compound, symmetry, functional, result
wurtzite CdSe, P6_3mc, r2SCAN meta-GGA, RMS displacement per Cartesian direction of Se atoms at 0 K 4.6 pm; RMS displacement per Cartesian direction of Se atoms at 300 K 13.4 pm; RMS displacement per Cartesian direction of Cd atoms at 0 K 4.8 pm; RMS displacement per Cartesian direction of Cd atoms at 300 K 15.2 pm
half-Heusler RhSbTi, F-43m, r2SCAN meta-GGA, RMS displacement per Cartesian direction of Ti atoms at 0 K 4.1 pm; RMS displacement per Cartesian direction of Ti atoms at 300 K 6.7 pm; RMS displacement per Cartesian direction of Rh atoms at 0 K 3.3 pm; RMS displacement per Cartesian direction of Rh atoms at 300 K 6.6 pm; RMS displacement per Cartesian direction of Sb atoms at 0 K 3.2 pm; RMS displacement per Cartesian direction of Sb atoms at 300 K 6.5 pm